| compound | symmetry | functional | result |
|---|---|---|---|
| YWSbO6 | P2/c, No. 13 | DFT (r2SCAN) | volume of the unit cell (Z = 4) 501.8 Å³ |
| Ca2SSe | R-3m, No. 166 | PBEsol+D3(BJ) | volume of the unit cell (hexagonal axes) 275.1 Å³; number of formula units Z 3 |
| MgMoO4 | P4/nbm | MACE-MPA-0+D3(BJ) (machine-learned potential) | volume of the unit cell 130.1 Å³; number of formula units Z 2 |
| Ba2PtSn3 | Fmmm, No. 69 | DFT (r2SCAN) | volume of the unit cell (48 atoms) 1590 Å³ |
| InGa2Al2As5 | I-4m2, No. 119 | PBE+D3(BJ) | volume of the unit cell 478.4 Å³; number of atoms in the cell 20 |
| V2CN | R-3m | DFT (PBE) | volume of the unit cell (hexagonal axes, Z = 3) 106.7 Å³; volume per atom 8.890 Å³ |
| hafnium diphosphide | P6/mmm, No. 191 | DFT-LDA | volume of the unit cell (Z = 1) 46.15 Å³; volume per atom 15.38 Å³ |
| Pd8CuSb2 | Immm, No. 71 | DFT (r2SCAN) | volume of the unit cell 354.2 Å³; number of formula units Z 2; volume per atom 16.10 Å³ |